First-principles data

compound	space group	theory	remark	result
Ta2GaSb3	P-4m2	r2SCAN	-	mean Bader charge (Ta) 0.96 e; mean Bader charge (Ga) -0.17 e; mean Bader charge (Sb) -0.59 e
amorphous B60C17N15H8 (at.%, 2.468 g/cm3)	-	r2SCAN+rVV10	a learned potential made the glass	harmonic heat capacity (100 K) 0.140 J/(g K); harmonic heat capacity (150 K) 0.334 J/(g K); harmonic heat capacity (200 K) 0.557 J/(g K); harmonic heat capacity (250 K) 0.778 J/(g K); harmonic heat capacity (300 K) 0.981 J/(g K); harmonic heat capacity (400 K) 1.31 J/(g K)